Calculated properties

Calculations on NaLi2PO4 in Pnma with DFT (r2SCAN) yield a S$_{vib}$ at 50 K of 5.6 J/(mol K), a S$_{vib}$ at 100 K of 27.2 J/(mol K), a S$_{vib}$ at 200 K of 78.4 J/(mol K), a S$_{vib}$ at 298 K of 126.4 J/(mol K), a S$_{vib}$ at 600 K of 236.0 J/(mol K) and a S$_{vib}$ at 1000 K of 329.6 J/(mol K).

With PBEsol+DMFT, we obtain for TaTiVC$_3$ in C2 a γ of 6.114 mJ/(mol K²).

With PBEsol+DMFT, we obtain for Ti6O in P-31m (-1.2% biaxial strain in the (11-20) plane) a γ of 13.783 mJ/(mol K²).

Calculations on AlGa$_2$Mo in I4/mmm with PBEsol+DMFT yield a γ of 10.068 mJ/(mol K²).

Calculations on Bi$_2$HgRb$_4$ in R$\bar{3}$m with r2SCAN+rVV10 yield a constant-volume heat capacity at 50 K of 135.8 J/(mol K), a constant-volume heat capacity at 100 K of 162.4 J/(mol K), a constant-volume heat capacity at 200 K of 171.5 J/(mol K), a constant-volume heat capacity at 298 K of 172.9 J/(mol K), a constant-volume heat capacity at 600 K of 174.3 J/(mol K) and a constant-volume heat capacity at 1000 K of 174.3 J/(mol K).

With PBEsol+DMFT, we obtain for Fe$_2$RuCr in P4/mmm (+2.4% strain applied along the [110] axis) a γ of 21.052 mJ/(mol K²).

With PBEsol+DMFT, we obtain for VCo2Zn in P4/mmm a γ of 14.536 mJ/(mol K²).

Calculations on Nb$_3$Rb$_2$Cl$_9$ in C2/m with r2SCAN+rVV10 yield a S$_{vib}$ at 50 K of 67 J/(mol K), a S$_{vib}$ at 100 K of 174 J/(mol K), a S$_{vib}$ at 200 K of 351 J/(mol K), a S$_{vib}$ at 298 K of 476 J/(mol K), a S$_{vib}$ at 600 K of 710 J/(mol K) and a S$_{vib}$ at 1000 K of 886 J/(mol K).

With DFT (r2SCAN), we obtain for InCo$_8$Zr$_3$ in P3m1 an E$_{hull}$ of 53 meV atom⁻¹, a cohesive energy (E$_{coh}$) of 4.96 eV/atom, a DOS at the Fermi level of 0.96 per eV per atom, an unenhanced Sommerfeld coefficient γ of 27.1 mJ/(mol K²) and a calculated density of 8.54 g/cm³.

Calculations on InCo$_2$Nb$_2$ in P4/mbm with DFT (r2SCAN) yield an E$_{hull}$ of 29 meV atom⁻¹, a cohesive energy (E$_{coh}$) of 5.04 eV/atom, a DOS at the Fermi level of 0.40 per eV per atom, an unenhanced Sommerfeld coefficient γ of 4.75 mJ/(mol K²) and a calculated density of 8.99 g/cm³.

Calculations on MoMg$_2$O$_4$ in P4$_1$22 with r2SCAN+U yield a constant-volume heat capacity at 50 K of 9.8 J/(mol K), a constant-volume heat capacity at 100 K of 38.5 J/(mol K), a constant-volume heat capacity at 200 K of 96.6 J/(mol K), a constant-volume heat capacity at 298 K of 128.8 J/(mol K), a constant-volume heat capacity at 600 K of 161.0 J/(mol K) and a constant-volume heat capacity at 1000 K of 169.4 J/(mol K).

With r2SCAN+rVV10, we obtain for BiMg$_2$CaAs in P3m1 a constant-volume heat capacity at 50 K of 39.0 J/(mol K), a constant-volume heat capacity at 100 K of 80.0 J/(mol K), a constant-volume heat capacity at 200 K of 109.5 J/(mol K), a constant-volume heat capacity at 298 K of 117.5 J/(mol K), a constant-volume heat capacity at 600 K of 123.0 J/(mol K) and a constant-volume heat capacity at 1000 K of 124.0 J/(mol K).